* Ni3PdPt3 (space group R-3): r2SCAN EFG tensor eigenvalue V_zz for Ni 2.05 ×10²¹ V/m², modulus of the nickel nuclear quadrupole coupling e²Qq/h 8.01 MHz, highest Ni NQR frequency 4.13 MHz, EFG tensor eigenvalue V_zz for Pd 1.44 ×10²¹ V/m², Pd-site field-gradient asymmetry parameter 0.00
* PbS (space group P63/mmc): r2SCAN+rVV10 EFG tensor eigenvalue V_zz for Pb -4.27 ×10²¹ V/m², Pb-site field-gradient asymmetry parameter 0.00, EFG tensor eigenvalue V_zz for S 2.62 ×10²¹ V/m², S-site field-gradient asymmetry parameter 0.00, modulus of the sulfur nuclear quadrupole coupling e²Qq/h 4.39 MHz, highest S NQR frequency 2.20 MHz
* CaRhAs2 (space group Pnma): r2SCAN EFG tensor eigenvalue V_zz for Ca -1.03 ×10²¹ V/m², Ca-site field-gradient asymmetry parameter 0.63, modulus of the calcium nuclear quadrupole coupling e²Qq/h 1.01 MHz, highest Ca NQR frequency 0.208 MHz, EFG tensor eigenvalue V_zz for Rh 1.40 ×10²¹ V/m², Rh-site field-gradient asymmetry parameter 0.28
* Zr5TaGe4 (space group P4/m): r2SCAN EFG tensor eigenvalue V_zz for Ta 0.39 ×10²¹ V/m², Ta-site field-gradient asymmetry parameter 0.00, modulus of the tantalum nuclear quadrupole coupling e²Qq/h 29.8 MHz, highest Ta NQR frequency 6.38 MHz, EFG tensor eigenvalue V_zz for Ge 7.23 ×10²¹ V/m², Ge-site field-gradient asymmetry parameter 0.25
* MnAlIrO6 (space group P-31c): r2SCAN+U EFG tensor eigenvalue V_zz for Al 0.07 ×10²¹ V/m², Al-site field-gradient asymmetry parameter 0.00, EFG tensor eigenvalue V_zz for O 8.45 ×10²¹ V/m²
* CaY3Pt8 (space group P3m1): r2SCAN EFG tensor eigenvalue V_zz for Ca -0.10 ×10²¹ V/m², Ca-site field-gradient asymmetry parameter 0.00, modulus of the calcium nuclear quadrupole coupling e²Qq/h 0.100 MHz, highest Ca NQR frequency 0.021 MHz
* Na2CaCoO4 (space group I-4): r2SCAN+U EFG tensor eigenvalue V_zz for Ca 1.09 ×10²¹ V/m², Ca-site field-gradient asymmetry parameter 0.01, modulus of the calcium nuclear quadrupole coupling e²Qq/h 1.08 MHz, highest Ca NQR frequency 0.231 MHz, EFG tensor eigenvalue V_zz for Co -5.16 ×10²¹ V/m², Co-site field-gradient asymmetry parameter 0.00
* C17H14BFN2O2 (space group P21): r2SCAN+rVV10 EFG tensor eigenvalue V_zz for B -1.75 ×10²¹ V/m², B-site field-gradient asymmetry parameter 0.26, modulus of the boron nuclear quadrupole coupling e²Qq/h 1.72 MHz, highest B NQR frequency 0.868 MHz, EFG tensor eigenvalue V_zz for F 13.9 ×10²¹ V/m², F-site field-gradient asymmetry parameter 0.08
* C19H11Cl2F3N4O (space group Cc): r2SCAN+rVV10 EFG tensor eigenvalue V_zz for O -15.0 ×10²¹ V/m², O-site field-gradient asymmetry parameter 0.10, modulus of the oxygen nuclear quadrupole coupling e²Qq/h 9.32 MHz, highest O NQR frequency 2.79 MHz
* K2Cu3P4O12F4 (space group P21/c): r2SCAN+U EFG tensor eigenvalue V_zz for K 1.10 ×10²¹ V/m², K-site field-gradient asymmetry parameter 0.97, modulus of the potassium nuclear quadrupole coupling e²Qq/h 1.60 MHz, highest K NQR frequency 0.916 MHz
* Tl3MnIn3Cl8 (space group R-3m): r2SCAN+U+rVV10 EFG tensor eigenvalue V_zz for Tl 7.91 ×10²¹ V/m², Tl-site field-gradient asymmetry parameter 0.42, EFG tensor eigenvalue V_zz for Mn 0.082 ×10²¹ V/m², Mn-site field-gradient asymmetry parameter 0.00, modulus of the manganese nuclear quadrupole coupling e²Qq/h 0.651 MHz, highest Mn NQR frequency 0.195 MHz
* Y2InCl7 (space group Pnma): r2SCAN+rVV10 EFG tensor eigenvalue V_zz for In 2.08 ×10²¹ V/m², In-site field-gradient asymmetry parameter 0.32, modulus of the indium nuclear quadrupole coupling e²Qq/h 38.9 MHz, highest In NQR frequency 6.43 MHz